Simulation summary

Fe$_{38}$O$_{39}$ in P$\bar{1}$, No. 2 by r²SCAN+U → net magnetization 0.0 μ_B/atom